[DFT (r2SCAN)] CsPaF6 (R-3, #148): valence-band separation E_v1 − E_v2 = 0.10 eV
[r2SCAN+rVV10] hexagonal sodium antimonide: valence-band separation E_v1 − E_v2 = 0.00 eV
[r2SCAN+rVV10] C6H2Cl4 (P21/c, #14): valence-band separation E_v1 − E_v2 = 0.00 eV
[r2SCAN+rVV10] Sr3InP3 (Cmce, #64): valence-band separation E_v1 − E_v2 = 0.01 eV
[DFT (r2SCAN)] trimagnesium phosphate (P-1, #2): valence-band separation E_v1 − E_v2 = 0.00 eV
[r2SCAN+rVV10] C8H8O6Zn (C2/c, #15): valence-band separation E_v1 − E_v2 = 0.00 eV
[r2SCAN+rVV10] C5H4O4 (Cmcm, #63): valence-band separation E_v1 − E_v2 = 0.00 eV
[DFT (r2SCAN)] BaCaSn (P4/nmm, #129): valence-band separation E_v1 − E_v2 = 0.00 eV
[r2SCAN+rVV10] C34H22N4O8 (P-1, #2): valence-band separation E_v1 − E_v2 = 0.35 eV
[r2SCAN+rVV10] RaPb5S6 (C2/m, #12): valence-band separation E_v1 − E_v2 = 0.29 eV
[DFT (r2SCAN)] wurtzite-stannite Cu2CdSiSe4: valence-band separation E_v1 − E_v2 = 0.04 eV
[r2SCAN+rVV10] β-mercury peroxide: valence-band separation E_v1 − E_v2 = 0.00 eV
[r2SCAN+rVV10] C10H6N2O4S (P-1, #2): valence-band separation E_v1 − E_v2 = 0.38 eV
[r2SCAN+rVV10] Rb3LiS2 (Ibam): valence-band separation E_v1 − E_v2 = 0.00 eV
[DFT (r2SCAN)] NdCuW2O8 (P-1): valence-band separation E_v1 − E_v2 = 0.50 eV